Calculations on positive charge carriers (holes) in orthorhombic MgSrBaP2 in #36 with r2SCAN+SOC yield a Seebeck coefficient S at T = 600 K and doping concentration 1e+18 cm⁻³ of 609 μV K⁻¹, a Seebeck coefficient S at T = 600 K and doping concentration 1e+19 cm⁻³ of 413 μV K⁻¹, a Seebeck coefficient S at T = 600 K and doping concentration 1e+20 cm⁻³ of 229 μV K⁻¹ and a Seebeck coefficient S at T = 600 K and doping concentration 1e+21 cm⁻³ of 101 μV K⁻¹. With r2SCAN+rVV10 shifted to the HSE06 gap, we obtain for trigonal ScMgTlCl6 in #163 a photon energy at which the direct absorption coefficient reaches 1 μm⁻¹ of 4.79 eV, a computed onset–gap separation (E_onset − E_gap) of 0.26 eV, a photon energy at which the direct absorption coefficient reaches 10 μm⁻¹ of 4.90 eV, a 589 nm absorption coefficient due to k-conserving transitions of 0.00 per μm and a photovoltaic efficiency limit of a 0.5 μm film from direct optical transitions of 0.0 %. With r2SCAN with HSE06 band edges, we obtain for interstitial O in CsScMo2O8 in P-3m1 (in the growth that favours it most) a formation energy at the VBM for charge state 0 of 2.31 eV, a formation energy at the VBM for charge state -1 of 5.65 eV and a formation energy at the VBM for charge state -2 of 9.16 eV. Calculations on trigonal NbLiRbBr6 in #163 with r2SCAN+rVV10 yield an average electron effective mass of 13.00 m0. With r2SCAN+SOC, we obtain for CB electrons in pyrargyrite silver thioantimonite in #161 (remark: The undoped crystal's own electrons and holes change the coefficient by 10 μV/K or more up to 10¹⁸ per cm³ at 900 K, and the second set's often at heavier doping and lower temperature too. Those values hang on the gap, and on giving electrons and holes the same relaxation time. r2SCAN usually makes a gap too narrow. HSE06 gives these bands a gap of 1.44 eV) a peak thermoelectric power factor per relaxation time at 300 K for a thermopower magnitude of 100 μV/K or more of 13 ×10¹⁰ W/(m K² s). Calculations on an oxygen vacancy (VO) in rhombohedral PtZnSr3O6 in #167 with r2SCAN with HSE06 band edges (remark: further charges may be stable) yield a no. of unpaired e⁻ (charge +2) of 0.00, a no. of unpaired e⁻ (charge +1) of 1 and a no. of unpaired e⁻ (charge 0) of 0.00. Calculations on SrRuO3 in Cmcm with r²SCAN yield an occupation n_4d per Ru atom of 5.9, a DOS-weighted average of E − E_VBM over occupied Ru 4d states of -3.41 eV, an occupation n_2p per O atom of 5.0 and a DOS-weighted average of E − E_VBM over occupied O 2p states of -3.82 eV. Calculations on PaPdSi in P3m1 with r²SCAN yield a Pa 6d PDOS at E_F (states/eV/Pa atom) of 0.83, a Pa 5f PDOS at E_F (states/eV/Pa atom) of 1.50, a Pd 4d PDOS at E_F (states/eV/Pd atom) of 0.10 and a Si 3p PDOS at E_F (states/eV/Si atom) of 0.17. Calculations on monoclinic SnBa5S6 in #12 with r2SCAN+rVV10 shifted to the HSE06 gap yield a long-wavelength refractive index of 2.30, an ε_∞ of 5.31, a refractive index at 589 nm of 2.45, an optical birefringence (λ → ∞) of 0.004, a refractive-index anisotropy at 589 nm of 0.007 and an Abbe coefficient of 11. Calculations on a europium substitutional on zinc (EuZn) in tetragonal ZnSnSb2 (zinc tin antimonide) in #122 with r2SCAN+rVV10 with HSE06 band edges yield a no. of unpaired e⁻ (charge 0) of 7. With r²SCAN, we obtain for Sc4RhBi in P21/m an occupation n_3d per Sc atom of 1.8, a band center ε_3d − E_F of occupied Sc states of -1.71 eV, an occupation n_4d per Rh atom of 8.4, a band center ε_4d − E_F of occupied Rh states of -3.05 eV, an occupation n_6s per Bi atom of 1.7 and a band center ε_6s − E_F of occupied Bi states of -11.62 eV. With HISS, we obtain for the cubic IrPTe(001) surface in #198 (film thickness 9.0 Å) a surface ionization potential (IP) of 5.45 eV. With r2SCAN+rVV10, we obtain for Cu(IO3)2·2H2O in P21/c (at 300 K) a lattice thermal conductivity (k_L) of 2.4 W/m·K, an isotopically pure κ_ph of 2.4 W/m·K, a lattice contribution to the thermal conductivity with 100 nm grains of 2.0 W/m·K, a phonon thermal diffusivity of 1.1 mm²/s, a volumetric heat capacity at constant volume of 2.29 MJ/(m³ K) and a heat-capacity-weighted anharmonic linewidth (% of frequency) of 3.6. With r²SCAN, we obtain for a neutral scandium vacancy (VSc) in monoclinic Ti4ScBa5O15 in #8 (Sc-rich chemical potentials) an unrelaxed E_form of 14.90 eV. With r²SCAN, we obtain for the 121Sb nuclear gamma resonance (NGR) spectrum of monoclinic Pd2RhSb4 in #12 an average Mössbauer isomer shift (IS) referenced to InSb of -0.60 mm/s. Calculations on monoclinic CsH2PO4 (CDP) in #14 with r2SCAN shifted to the HSE06 gap yield a refractive index at 589 nm for light polarized along b of 1.53, a n(589 nm, E ⊥ ab) of 1.54 and an index of refraction for a-polarized light (589 nm) of 1.55. When CsH2PO4 (P21/m) is measured, the refractive index is 1.508 (at 589 nm, least principal value, optical microscopy).